Computed values

TiPdIn (P-62m, No. 189) by HSE06 (remark: doubtful; another spin order may be lower) → magnetic moment 0.79 μB per formula unit
MnTiWO6 (P-31c, No. 163) by r²SCAN+U → magnetic moment 0.00 μB/formula unit
La2NiSiO6 (P4/mmm, No. 123) by PBE (remark: not the ground state) → total magnetic moment per formula unit 0.49 μB
MgAgSb (F-43m) by r2SCAN → magnetic moment 0.00 μB/formula unit
Na2Ti5O11 (C2/m, No. 12) by PBEsol → magnetic moment per formula unit 0.00 μB
ScHf2Se6 (P-31m, No. 162) by r²SCAN+rVV10 → total spin moment per formula unit 0.00 μB
CoNi3 (P63/mmc, No. 194) by PBEsol → magnetic moment 3.65 μB per formula unit
FeCuSn (Cmcm, No. 63) by r2SCAN → total spin moment 0.00 μB/formula unit
CsRbNb2Cl6 (Fm-3m) by r2SCAN → total magnetic moment 0.00 μB per formula unit
Zr2Ni2Hg (P4/mbm) by r2SCAN → magnetic moment 0.00 μB per formula unit
Sr4Pt6O19 (I23, No. 197) by PBEsol → total spin moment 0.00 μB/formula unit
Fe2Pt3Ni2 (C2/m, No. 12) by HSE06 (remark: another spin order may be lower) → total magnetic moment 10.13 μB per formula unit
HgSc2Se4 (Fd-3m) by r2SCAN → M_tot per f.u. 0.00 μ_B
Nb5N6 (P63/mcm, No. 193) by r2SCAN → net moment 0.00 μB/formula unit
ZrTi8O6 (P2/m, No. 10) by r2SCAN → net magnetic moment 0.00 μB/formula unit
PdNi2 (P-3m1, No. 164) by r2SCAN → total magnetization 1.87 μB per formula unit